First-principles data

formula	space group	theory	result
YBiF6	Amm2	HSE06	calculated least direct gap 6.48 eV; calculated band gap with spin-orbit coupling 5.44 eV
GaCdPS	Pmn2$_{1}$, #31	HSE06	calculated least direct gap 1.95 eV; density 4.48 g/cm³; energy above competing phases 30 meV/atom
LiNaCsCl$_{3}$	Imm2, #44	r²SCAN	calculated least direct gap 5.66 eV
Al$_{2}$Hg$_{5}$I$_{2}$Br$_{6}$	P$\bar{1}$, #2	HSE06	calculated least direct gap 1.62 eV